## Y2MnCo2 (Immm)
MACE-MPA-0 (machine-learned potential) results
cell volume: 182.2 Å³
number of formula units Z: 2

## ilmenite BiAgO3
HSE06 results
unit cell volume (hexagonal axes): 451.8 Å³
number of formula units Z: 6
volume per atom: 15.06 Å³